Calculations on Y2FeC4 [Ibam, No. 72] with DFT-r2SCAN yield a specific heat at 300 K of 0.449 J/(g K) and an electrons part of heat capacity of 0.7 J/(mol K). With DFT-r2SCAN, we obtain for Co2N [Pnnm] a specific heat at 300 K of 0.495 J/(g K) and an electrons part of heat capacity of 1.5 J/(mol K). With DFT-r2SCAN, we obtain for Hf2ZrN2 [R-3m, No. 166] a specific heat at 300 K of 0.223 J/(g K) and an electrons part of heat capacity of 1.0 J/(mol K). With DFT-r2SCAN, we obtain for CaAg2 [Imma, No. 74] a specific heat at 300 K of 0.295 J/(g K) and an electrons part of heat capacity of 0.6 J/(mol K). With DFT-r2SCAN, we obtain for Co2Al5 [P63/mmc] a specific heat at 300 K of 0.609 J/(g K) and an electrons part of heat capacity of 0.7 J/(mol K). Calculations on SrPtIn2 [Cmcm] with DFT-r2SCAN yield a specific heat at 300 K of 0.197 J/(g K) and an electrons part of heat capacity of 1.2 J/(mol K). Calculations on HfTi3C4 [Pm-3m, No. 221] with DFT-r2SCAN yield a specific heat at 300 K of 0.392 J/(g K) and an electrons part of heat capacity of 0.8 J/(mol K). With DFT-r2SCAN, we obtain for Hf2Ge [I4/mcm] a specific heat at 300 K of 0.170 J/(g K) and an electrons part of heat capacity of 0.9 J/(mol K). With DFT-r2SCAN, we obtain for α-molybdenum digermanide (MoGe2) a specific heat at 300 K of 0.290 J/(g K) and an electrons part of heat capacity of 0.3 J/(mol K). Calculations on Ta5N6 [P6_3/mcm, No. 193] with DFT-r2SCAN yield a specific heat at 300 K of 0.210 J/(g K) and an electrons part of heat capacity of 2 J/(mol K). With DFT-r2SCAN, we obtain for AuBe5-type HfNi5 a specific heat at 300 K of 0.306 J/(g K) and an electrons part of heat capacity of 3.6 J/(mol K). With DFT-r2SCAN, we obtain for Ce2RhIn8 [P4/mmm] a specific heat at 300 K of 0.213 J/(g K) and an electrons part of heat capacity of 4 J/(mol K).